hexagonal ZnO(11-20)/cubic GaP(110) stack, lattice match 2
functional: r²SCAN+rVV10
ideal work of separation (W_sep): 0.849 J m⁻²
minimum atom–atom distance between film and substrate: 1.69 Å
interface dipole Δ: -0.678 eV

Fm-3m HfN(100) on Fm-3m NaF(100)
functional: r²SCAN+rVV10
remark: this method failed a lab check: work of separation
ideal work of separation (W_sep): 1.38 J m⁻²

Fm-3m NbN(100) on Fddd TiSi2(111)
functional: r²SCAN+rVV10
ideal work of separation (W_sep): 1.69 J m⁻²
minimum atom–atom distance between film and substrate: 1.83 Å
ΔΦ (film relative to the substrate): -1.58 eV

Pnma GdAlO3(110) on Cmce Bi2TeO6(110)
functional: r²SCAN+rVV10
ideal work of separation (W_sep): 2.38 J m⁻²
minimum atom–atom distance between film and substrate: 1.89 Å
interface dipole Δ: -0.293 eV

trigonal SiTe2(01-11)/TiO2(100) (P42/mnm) stack
functional: r²SCAN+rVV10
remark: this method failed a lab check: work of separation
ideal work of separation (W_sep): 0.536 J m⁻²

fcc Ni(100)/tetragonal K2HgO2(001) stack
functional: r²SCAN+rVV10
remark: this method failed a lab check: work of separation
ideal work of separation (W_sep): 0.392 J m⁻²

rhombohedral Ba3As2O8(01-12)/tetragonal CuGaSe2(110) stack
functional: r²SCAN+rVV10
ideal work of separation (W_sep): 0.73 J m⁻²
minimum atom–atom distance between film and substrate: 1.94 Å
interface dipole Δ: -2.04 eV

pyrochlore Bi2Ru2O7(111)/tetragonal LaOF(101) stack
functional: r²SCAN+rVV10
remark: this method failed a lab check: work of separation
ideal work of separation (W_sep): 0.88 J m⁻²

hexagonal Ru(10-11)/CrSi2-type TaGe2(10-11) stack
functional: r²SCAN+rVV10
ideal work of separation (W_sep): 4.87 J m⁻²
minimum atom–atom distance between film and substrate: 2.45 Å
ΔΦ (film relative to the substrate): 0.356 eV

Tl(0001) on BaO-ended BaZrO3(001) (cubic perovskite structure)
functional: r²SCAN+rVV10
remark: this method failed a lab check: a work of adhesion's change between two substrates
separation work: 0.57 J m⁻²
Wad (capped at 2γ_metal): 0.57 J m⁻²
wetting angle θ: 77 degrees

P4/mmm CoPt(100) on R-3m KTbS2(10-11)
functional: r²SCAN+rVV10
remark: this method failed a lab check: work of separation
ideal work of separation (W_sep): 1.36 J m⁻²

hexagonal WSe2(0001)/trigonal MgAl2C2(0001) stack, lattice match 2
functional: r²SCAN+rVV10
ideal work of separation (W_sep): 0.414 J m⁻²
minimum atom–atom distance between film and substrate: 2.93 Å
interface dipole Δ: 0.207 eV

antiferroelectric PbZrO3(100)/hexagonal MoS2(0001) stack
functional: r²SCAN+rVV10
ideal work of separation (W_sep): 0.305 J m⁻²
minimum atom–atom distance between film and substrate: 2.89 Å
interface dipole Δ: -0.108 eV

P42/mnm MgF2(100) on P4/nmm BaZrN2(001)
functional: r²SCAN+rVV10
ideal work of separation (W_sep): 0.30 J m⁻²
minimum atom–atom distance between film and substrate: 3.04 Å
interface dipole Δ: 0.34 eV

Cmcm CaAg(001) on Cmcm ZrGe2(010)
functional: r²SCAN+rVV10
ideal work of separation (W_sep): 2.38 J m⁻²
minimum atom–atom distance between film and substrate: 2.68 Å
ΔΦ (film relative to the substrate): -2.03 eV

Pm-3m YbHg(110) on F-43m ScPtSb(110)
functional: r²SCAN+rVV10
remark: this method failed a lab check: work of separation
ideal work of separation (W_sep): 1.91 J m⁻²

rhombohedral PdCoO2(0001)/hexagonal Ti2AlC(0001) stack, lattice match 2
functional: r²SCAN+rVV10
ideal work of separation (W_sep): 6.83 J m⁻²
minimum atom–atom distance between film and substrate: 1.90 Å
ΔΦ (film relative to the substrate): 3.17 eV

monoclinic As2Te3(100)/α-CaF2(111) stack
functional: r²SCAN+rVV10
ideal work of separation (W_sep): 0.175 J m⁻²
minimum atom–atom distance between film and substrate: 3.07 Å
interface dipole Δ: -0.0796 eV

hexagonal TaS2(0001)/cubic ZrC(100) stack
functional: r²SCAN+rVV10
ideal work of separation (W_sep): 0.969 J m⁻²
minimum atom–atom distance between film and substrate: 2.78 Å
ΔΦ (film relative to the substrate): 1.96 eV

Fm-3m RbF(100) on F-43m ZnTe(110), fit 2
functional: r²SCAN+rVV10
ideal work of separation (W_sep): 0.203 J m⁻²
minimum atom–atom distance between film and substrate: 1.92 Å
interface dipole Δ: -1.19 eV

orthorhombic Ti3B4(001)/zinc-blende BN(110) stack
functional: r²SCAN+rVV10
remark: this method failed a lab check: work of separation
ideal work of separation (W_sep): 2.12 J m⁻²

hexagonal NbN(10-10)/cubic TiC(100) stack
functional: r²SCAN+rVV10
ideal work of separation (W_sep): 1.03 J m⁻²
minimum atom–atom distance between film and substrate: 1.41 Å
ΔΦ (film relative to the substrate): 1.07 eV

cubic NaBr(110)/monoclinic Cu2SiS3(010) stack, lattice match 2
functional: r²SCAN+rVV10
ideal work of separation (W_sep): 0.299 J m⁻²
minimum atom–atom distance between film and substrate: 2.39 Å
interface dipole Δ: -1.81 eV

P31c Si3N4(10-10) on Cmc21 Bi2GeO5(100)
functional: r²SCAN+rVV10
ideal work of separation (W_sep): 3.22 J m⁻²
minimum atom–atom distance between film and substrate: 1.64 Å
interface dipole Δ: 1.30 eV